First-principles data

stishovite (silica) in P4₂/mnm, no. 136; PET-MAD-S 1.6 (machine-learned potential); unit-cell volume 46.77 Å³; number of formula units Z 2; volume per atom 7.795 Å³
W₃Nb₂ in I4/mmm, no. 139; r²SCAN+rVV10; unit cell volume (10 atoms) 165.1 Å³
Sb4Se3Te3 in Pm; r²SCAN+D3(BJ); volume of the conventional unit cell (10 atoms) 299.1 Å³
Sn₄Rh in Ccce, no. 68; r²SCAN; volume of the unit cell (20 atoms) 464.8 Å³
bcc indium; OFR2; unit cell volume 51.97 Å³; number of atoms in the cell 2
Pb₂SiSe₄ in P2₁/c, no. 14; PBE; unit cell volume 871.8 Å³; number of formula units Z 4
W₂Y₂O₉ in P1̄, no. 2; PBEsol; conventional cell volume 315.5 Å³; number of atoms in the cell 26
AuPd in Pm3̄m, no. 221; WC; cell volume (Z = 1) 31.87 Å³